Simulation summary

Calculations on AlMoO4 (No. 12) with r2SCAN+U yield a total magnetic moment of 0.00 μB/formula unit.
With DFT (PBE), we obtain for AgCl2Rb3 (No. 189) a net magnetic moment of 0.00 μB per formula unit.
With DFT (PBE), we obtain for BNi6V6 (No. 227) a net moment of 0.00 μB per formula unit.
Calculations on Cd2OSe (No. 122) with HSE06 hybrid DFT yield a total spin moment per formula unit of 0.00 μB.